Computed values

| compound | symmetry | theory | result |
|---|---|---|---|
| GeO4Zr | P-4m2 | DFT-PBE | unit cell volume 65.91 Å³; number of formula units Z 1 |
| Th4Os3 | I-43d | DFT (r2SCAN) | unit cell volume (Z = 4) 693.0 Å³ |
| CGe4Si4Zr | Imm2 | DFT (r2SCAN) | unit cell volume 399.3 Å³; number of formula units Z 2 |
| Al3Hf3NiPt2 | P-62m | DFT (r2SCAN) | unit cell volume (Z = 1) 150.8 Å³ |
| Cd2La2CuAgP4 | Cm | DFT-PBEsol | unit cell volume (Z = 2) 420.8 Å³ |
| Cs2ThO3 | P63/mcm | r2SCAN+rVV10 | unit cell volume 523.9 Å³; number of atoms in the cell 24 |
| CsS | P-6m2 | PET-MAD-S 1.6 (machine-learned potential) | unit cell volume 155.2 Å³; number of atoms in the cell 4 |
| Na2PdSb2 | Cmcm | DFT (LDA) | unit cell volume (Z = 4) 483.2 Å³ |